Computed values

| formula | space group | theory | result |
|---|---|---|---|
| Pt7Sn | Fm-3m | r2SCAN-L | unit cell volume 518.6 Å³; number of atoms in the cell 32; volume per atom 16.21 Å³ |
| Mg2ZrTiO6 | Fm-3m | rigid-ion Morse (force field) | unit-cell volume 498.5 Å³; number of formula units Z 4 |
| Ti8ON3 | C2/m | r2SCAN | unit-cell volume (Z = 2) 294.5 Å³ |
| LaO4W | C2/c | PBEsol | unit cell volume 321.0 Å³; number of atoms in the cell 24 |
| In | Fm-3m | MACE-MPA-0 (machine-learned potential) | unit cell volume 108.8 Å³; number of atoms in the cell 4 |
| Ge6TaV2 | C222 | r2SCAN | unit-cell volume 270.2 Å³; number of formula units Z 2 |
| NiRu4Y5 | P4/mmm | MACE-MPA-0 (machine-learned potential) | unit cell volume (Z = 1) 199.2 Å³; volume per atom 19.92 Å³ |
| Mo2InSn3 | Fmm2 | BEEF-vdW | volume of the unit cell 517.8 Å³; number of formula units Z 4 |
| MgZnZr4O10 | Amm2 | r2SCAN | cell volume 433.0 Å³; number of atoms in the cell 32 |
| CsH5K2Na2 | C2/m | SevenNet-l3i5 (machine-learned potential) | cell volume V 450.7 Å³; number of formula units Z 2 |
| GeHfRh | P-62m | PBEsol | volume of the conventional unit cell 144.5 Å³; number of formula units Z 3 |
| BiLuO8Ta2 | C2 | r2SCAN | volume of the unit cell (24 atoms) 299.8 Å³ |
| fergusonite NbO4Y | - | PBEsol | volume of the conventional unit cell 289.6 Å³; number of atoms in the cell 24; volume per atom 12.07 Å³ |
| Ca6Ni3Pd2Rh | Immm | r2SCAN | volume of the conventional unit cell 486.2 Å³; number of formula units Z 2; volume per atom 20.26 Å³ |
| YNi4Be | P-6m2 | r2SCAN+rVV10 | volume of the unit cell (6 atoms) 76.08 Å³ |
| CuOPTh | P4/nmm | r2SCAN+rVV10 | unit cell volume 124.6 Å³; number of formula units Z 2 |